Calculations on TlPbDyBr6 (P-31c) with HSE06 (remark: 4f levels left out) yield a computed smallest direct gap of 4.34 eV.

With HSE06, we obtain for Mn2Nb3VO12 (Pc) a computed smallest direct gap of 2.29 eV.

With r2SCAN, we obtain for Nb8O3(PO4)(P2O7)7 (P1) a computed smallest direct gap of 0.26 eV.

Calculations on YAgS2 (P2/m) with HSE06 yield a computed smallest direct gap of 2.99 eV and a computed Eg (with SOC) of 2.98 eV.

With HSE06, we obtain for ordered Na0.5Li1.5CeSe3 (C2/m) a computed smallest direct gap of 1.44 eV, a computed Eg (with SOC) of 1.33 eV and a computed min. direct gap (incl. SOC) of 1.33 eV.

With HSE06, we obtain for SrMoON2 (P1) a computed smallest direct gap of 1.75 eV and a computed Eg (with SOC) of 1.74 eV.

Calculations on LiSrBO3 (P2_1/c) (r2SCAN-optimized structure) with PBE0 yield a computed smallest direct gap of 7.23 eV.

With HSE06, we obtain for SrLaSi4N7 (P63mc) a computed smallest direct gap of 3.81 eV and a computed Eg (with SOC) of 3.66 eV.

Calculations on Ca2Bi2O2Se3 (C2/m) with HSE06 yield a computed smallest direct gap of 1.58 eV, a computed Eg (with SOC) of 0.95 eV and a computed min. direct gap (incl. SOC) of 1.04 eV.

Calculations on Zr2Se3S3 (Pm) with HSE06 yield a computed smallest direct gap of 1.34 eV and a computed Eg (with SOC) of 1.22 eV.

With r2SCAN+rVV10, we obtain for K2Zr(C2O4)3·2H2O (C2/c) a computed smallest direct gap of 3.16 eV.

Calculations on C14H14Cl2N2O4 (P2_1) with r2SCAN+rVV10 yield a computed smallest direct gap of 4.11 eV.

With r2SCAN+rVV10, we obtain for K2PbZrTe4 (P2/m) a computed smallest direct gap of 0.54 eV and a computed Eg (with SOC) of 0.27 eV.

With r2SCAN+rVV10, we obtain for Cs2LiNp3S8 (P1) a computed smallest direct gap of 0.68 eV and a computed Eg (with SOC) of 0.51 eV.

With HSE06, we obtain for Ca3CrN3 (Cmcm) a computed smallest direct gap of 1.71 eV.

With r2SCANh, we obtain for AgMg2AlTe4 (I-42m) a computed smallest direct gap of 2.85 eV, a computed Eg (with SOC) of 2.65 eV, a mass per unit volume of 4.48 g/cm3 and an E_hull (compound itself excluded from the hull) of 5 meV per atom.